Computed values

With r2SCAN, we obtain for the (010) surface of Zn2GaO2N in Cmc21 a surface semi-local DFT ionization potential (IP) of 6.03 eV and a surface electron affinity (semilocal DFT) of 4.62 eV.
With r²SCAN+rVV10, we obtain for the (100) surface of ThOSe in P4/nmm a surface semi-local DFT ionization potential (IP) of 4.38 eV and a surface electron affinity (semilocal DFT) of 3.21 eV.
Calculations on the (001) surface of MgLi₂B₄C₄ in C2/m, no. 12 with r²SCAN+rVV10 (remark: a learned potential puts a cut that couldn't be used 0.17 J/m² lower) yield a surface semi-local DFT ionization potential (IP) of 3.99 eV and a surface electron affinity (semilocal DFT) of 2.67 eV.